DFT results

* Sr3Cu2Ga9 [Immm, No. 71]: DFT-r2SCAN N_4d(EF) of Sr in states/(eV·Sr atom) 0.31, N_3d(EF) of Cu in states/(eV·Cu atom) 0.084, N_4s(EF) of Ga in states/(eV·Ga atom) 0.058, N_4p(EF) of Ga in states/(eV·Ga atom) 0.21
* Ti6MoGa [P-6m2, No. 187]: DFT-r2SCAN N_3d(EF) of Ti in states/(eV·Ti atom) 0.96, N_4d(EF) of Mo in states/(eV·Mo atom) 0.89, N_4s(EF) of Ga in states/(eV·Ga atom) 0.015, N_4p(EF) of Ga in states/(eV·Ga atom) 0.29
* YCo4Sn12 [Im-3, No. 204]: DFT-r2SCAN N_4d(EF) of Y in states/(eV·Y atom) 0.27, N_3d(EF) of Co in states/(eV·Co atom) 0.98, N_5s(EF) of Sn in states/(eV·Sn atom) 0.052, N_5p(EF) of Sn in states/(eV·Sn atom) 0.32
* Y2Cu3AgAl4 [P-4m2, No. 115]: DFT-r2SCAN N_4d(EF) of Y in states/(eV·Y atom) 0.88, N_3d(EF) of Cu in states/(eV·Cu atom) 0.099, N_4d(EF) of Ag in states/(eV·Ag atom) 0.077, N_3p(EF) of Al in states/(eV·Al atom) 0.42